In3Y4BN8 (P3m1, trigonal), external pressure of 10 GPa | DFT (PBEsol) | average volume per atom: 14.6 Å³ per atom
BaCuInP2 (C2/m) | r2SCAN meta-GGA | average volume per atom: 24.4 Å³ per atom
BaNi2Zn (Pmma) | r2SCAN meta-GGA | average volume per atom: 20.2 Å³ per atom
Ce2SmY3N6 (C2/m, monoclinic) | r2SCAN meta-GGA | average volume per atom: 15.4 Å³ per atom